[r2SCAN] ScCoSn3 (Cmmm, orthorhombic): electronic density of states N(E_F) with SO coupling = 0.49 per eV per atom